Calculated properties

We ran PET-OMAD-S+D3(BJ) (machine-learned potential) on cinnabar-type mercury selenide and found that its unit cell volume is 142.3 Å³, its number of formula units Z is 3 and its volume per atom is 23.71 Å³.

When AlSb2 (Cmc2_1, no. 36) is calculated with r2SCAN+rVV10, the unit cell volume is 762.0 Å³ and the number of atoms in the cell is 24.

We ran r²SCAN on Ti3SnO8 (Immm) and found that its unit cell volume (24 atoms) is 260.1 Å³.

When ordered Ba2AuS2Br0.5Cl0.5 (P2/m, no. 10) is calculated with GGA-PBEsol (remark: doubtful: the cells may differ in a second way, such as a distortion that only some of them made, so their differences needn't come from the stated change), the unit cell volume (12 atoms) is 390.7 Å³.